First-principles data

Within r2SCAN+U, FeSnSbO6 in P-31c is found to have an energy above hull of 122 meV/atom, a density of 6.37 g/cm³ and a formation energy with spin-orbit coupling of -1.660 eV/atom. Within r2SCAN+U, chromium titanium oxide (CrTi$_{6}$O$_{12}$) in No. 2 is found to have an energy above hull of 18 meV/atom and a density of 4.60 g/cm³.